When a defect pair of a substitutional nitrogen impurity at the oxygen site and a substitutional aluminum impurity at the tin site in rutile stannic oxide is calculated with r2SCAN, the metastable (+2/+1) defect level above the top of the valence band is 0.70 eV.
We ran r2SCAN on Al on Zn's site next to Sn on Zn's site in wurtzite ZnO [P63mc] and found that its metastable (+3/+2) defect level above the top of the valence band is 1.06 eV and its metastable (+2/+1) defect level above the top of the valence band is 0.99 eV.
We ran PBE0 on C on Si's site in β-Si3N4 [P63/m] and found that its metastable (0/-1) defect level above the top of the valence band is 4.70 eV, its metastable (-1/-2) defect level above the top of the valence band is 4.59 eV and its metastable (-2/-3) defect level above the top of the valence band is 5.80 eV.
When Al on Si's site next to a vacancy of N in Si2N2O [Cmc21] is calculated with HSE06 (remark: Al_Si–v_N can rearrange into a lower defect), the metastable (+1/0) defect level above the top of the valence band is 0.57 eV and the metastable (+1/0) defect level below the bottom of the conduction band is 6.04 eV.
When a defect pair of interstitial hydrogen and a substitutional chlorine impurity at the selenium site in zinc(II) selenide is calculated with r2SCAN, the metastable (+1/0) defect level above the top of the valence band is -0.09 eV.
We ran r2SCAN on a defect pair of a gallium monovacancy and a substitutional calcium impurity at the gallium site in beta-gallia (remark: Ca_Ga–v_Ga(0) can rearrange into a lower defect; Ca_Ga–v_Ga can rearrange into a lower defect) and found that its metastable (+1/0) defect level above the top of the valence band is -0.88 eV.
We ran HSE06 on a defect pair of a substitutional gallium impurity at the zirconium site and a substitutional carbon impurity at the oxygen site in monoclinic zirconium oxide (remark: the host may rearrange around C_O–Ga_Zr(+5); C_O–Ga_Zr(+5) may not be converged) and found that its metastable (+5/+4) defect level above the top of the valence band is 3.18 eV and its metastable (+5/+4) defect level below the bottom of the conduction band is 2.03 eV.
When a defect pair of a zinc monovacancy and a substitutional tin impurity at the gallium site in IGZO [P2/m] (compositionally ordered alloy) is calculated with HSE06, the metastable (+1/0) defect level above the top of the valence band is 1.00 eV, the metastable (+1/0) defect level below the bottom of the conduction band is 1.98 eV, the metastable (0/-1) defect level above the top of the valence band is 0.86 eV and the metastable (0/-1) defect level below the bottom of the conduction band is 2.13 eV.
When a defect pair of a substitutional chlorine impurity at the tellurium site and a substitutional chlorine impurity at the tellurium site in zinc telluride is calculated with HSE06 (remark: the host may rearrange around Cl_Te–Cl_Te(-2)), the metastable (-1/-2) defect level above the top of the valence band is 1.87 eV and the metastable (-1/-2) defect level below the bottom of the conduction band is 0.37 eV.
We ran r2SCAN on a defect pair of a substitutional nitrogen impurity at the oxygen site and a substitutional aluminum impurity at the lanthanum site in A-type lanthanum(III) oxide and found that its metastable (+4/+3) defect level above the top of the valence band is 1.53 eV, its metastable (+3/+2) defect level above the top of the valence band is 0.63 eV, its metastable (+2/+1) defect level above the top of the valence band is 1.53 eV, its metastable (+1/0) defect level above the top of the valence band is 1.57 eV and its metastable (0/-1) defect level above the top of the valence band is 1.48 eV.
We ran HSE06 on a defect pair of a substitutional nitrogen impurity at the oxygen site and a substitutional carbon impurity at the oxygen site in low quartz (silicon dioxide) (remark: C_O–N_O(-1) has rearranged away from the named sites; C_O–N_O(-1) may not be converged) and found that its metastable (-1/-2) defect level above the top of the valence band is 7.00 eV and its metastable (-1/-2) defect level below the bottom of the conduction band is 0.79 eV.
We ran r2SCAN on C on O's site next to Ge on In's site in bixbyite In2O3 [Ia-3] (remark: the host may rearrange around C_O–Ge_In(+7); C_O–Ge_In(+7) may not be converged) and found that its metastable (+7/+6) defect level above the top of the valence band is 0.19 eV.
When a defect pair of interstitial hydrogen and an oxygen monovacancy in monoclinic hafnium dioxide [P2_1/c] is calculated with r2SCAN, the metastable (+3/+2) defect level above the top of the valence band is 2.75 eV.
When interstitial hydrogen in θ-aluminium oxide is calculated with r2SCAN, the metastable (+1/0) defect level above the top of the valence band is 4.41 eV and the metastable (0/-1) defect level above the top of the valence band is 2.51 eV.
When a defect pair of interstitial hydrogen and a substitutional arsenic impurity at the nitrogen site in gallium(III) nitride is calculated with HSE06, the metastable (0/-1) defect level above the top of the valence band is 2.02 eV and the metastable (0/-1) defect level below the bottom of the conduction band is 1.17 eV.
We ran HSE06 on a defect pair of a substitutional zirconium impurity at the aluminum site and a substitutional germanium impurity at the aluminum site in aluminum nitride and found that its metastable (+2/+1) defect level above the top of the valence band is 3.91 eV, its metastable (+2/+1) defect level below the bottom of the conduction band is 1.69 eV, its metastable (+1/0) defect level above the top of the valence band is 3.88 eV and its metastable (+1/0) defect level below the bottom of the conduction band is 1.72 eV.
When a defect pair of a substitutional lanthanum impurity at the zirconium site and a substitutional gallium impurity at the hafnium site in HZO [Pc] (compositionally ordered alloy) is calculated with HSE06 (remark: some electrons of Ga_Hf–La_Zr(-4) may be the host's own; the host may rearrange around Ga_Hf–La_Zr(-4)), the metastable (-3/-4) defect level above the top of the valence band is 5.34 eV and the metastable (-3/-4) defect level below the bottom of the conduction band is 0.24 eV.
We ran r2SCAN on Al on Ge's site next to N on O's site in rutile GeO2 [P42/mnm] (remark: Al_Ge–N_O(+3) has rearranged away from the named sites) and found that its metastable (+3/+2) defect level above the top of the valence band is 0.61 eV.
When F on O's site next to P on Si's site in HfSiO4 [I41/amd] is calculated with HSE06, the metastable (+2/+1) defect level above the top of the valence band is 4.43 eV, the metastable (+2/+1) defect level below the bottom of the conduction band is 2.81 eV, the metastable (+1/0) defect level above the top of the valence band is 3.23 eV, the metastable (+1/0) defect level below the bottom of the conduction band is 4.01 eV, the metastable (0/-1) defect level above the top of the valence band is 6.99 eV and the metastable (0/-1) defect level below the bottom of the conduction band is 0.25 eV.